Computed values

r2SCAN+SOC gives MnPd6Ge [P4/mmm] a magnetic polarization J (spin only) of 0.48 T.
r2SCAN+SOC predicts that orthorhombic Cr-Pt compound Cr₅Pt₃ [Cmmm, No. 65] has a magnetic polarization J (spin only) of 0.34 T.
r2SCAN+SOC predicts that triclinic KSn₂VF₈ (potassium tin vanadium fluoride) [P-1, No. 2] has a magnetic polarization J (spin only) of 0.13 T.
r2SCAN+SOC predicts that Fe2Pd3Ag [P4/mmm] has a magnetic polarization J (spin only) of 0.99 T.
r2SCAN+SOC predicts that monoclinic Fe₈Al₂Si (iron aluminum silicide) [C2/m, No. 12] has a magnetic polarization J (spin only) of 1.73 T.
r2SCAN+SOC gives monoclinic Ba-Co-Ga compound BaCoGa [P2₁/m, No. 11] a magnetic polarization J (spin only) of 0.17 T.
r2SCAN+SOC predicts that Mg2CrV3S8 [R-3m] has a magnetic polarization J (spin only) of 0.39 T.
r2SCAN+SOC predicts that orthorhombic Ni-Rh-Ga compound Ni₅RhGa₂ [Pbam, No. 55] has a magnetic polarization J (spin only) of 0.30 T.
r2SCAN+SOC predicts that tetragonal V-Mn-Pd compound VMn₂Pd₉ [P4/mmm, No. 123] has a magnetic polarization J (spin only) of 0.52 T.
r2SCAN+SOC predicts that Mn3FeO8 [P63mc] has a magnetic polarization J (spin only) of 0.38 T.
r2SCAN+SOC gives Fe5Ni2 [I4/mmm] a magnetic polarization J (spin only) of 2.19 T.
r2SCAN+SOC predicts that hexagonal Zr-Mn-Sn compound ZrMnSn [P6₃/mmc, No. 194] has a magnetic polarization J (spin only) of 0.66 T.
r2SCAN+SOC predicts that trigonal CoCr₄Te₈ (cobalt chromium telluride) [P-3m1, No. 164] has a magnetic polarization J (spin only) of 0.41 T.
r2SCAN+SOC gives TiMnCo [Imma] a magnetic polarization J (spin only) of 0.88 T.
r2SCAN+SOC predicts that tetragonal Ni₉PtGe₂ (nickel platinum germanide) [P4/mmm, No. 123] has a magnetic polarization J (spin only) of 0.32 T.
r2SCAN+SOC gives orthorhombic Pd-Pt compound Pd₃Pt [Cmmm, No. 65] a magnetic polarization J (spin only) of 0.35 T.